DFT results

Q: What does r2SCAN+rVV10 give for K<sub>2</sub>RbCsOBr<sub>2</sub> in #107?
A: The energy separation between the two highest valence bands is 0.00 eV.

Q: What does r2SCAN+rVV10 give for YBiSe3 in P21/m?
A: The energy separation between the two highest valence bands is 0.24 eV.

Task: estimate the r2SCAN+rVV10 result for At6 Cs2 Li1 Sc1 in Fm-3m.
Answer: energy separation between the two highest valence bands 0.00 eV

Q: What does r2SCAN+rVV10 give for Ga<sub>2</sub>Mg<sub>2</sub>Se<sub>3</sub>S<sub>2</sub> in #164?
A: The energy separation between the two highest valence bands is 0.00 eV.

Q: What does r2SCAN+rVV10 give for C14H4N2O8Zn2 in P42/mnm?
A: The energy separation between the two highest valence bands is 0.00 eV.

Q: What does r2SCAN+rVV10 give for Tb5C2Br9 in P21/c?
A: The energy separation between the two highest valence bands is 0.00 eV.

Q: What does r2SCAN+rVV10 give for PtSeS in P3m1?
A: The energy separation between the two highest valence bands is 1.07 eV.

Task: estimate the DFT (r2SCAN) result for RhCuCaF<sub>6</sub> in #102.
Answer: energy separation between the two highest valence bands 0.00 eV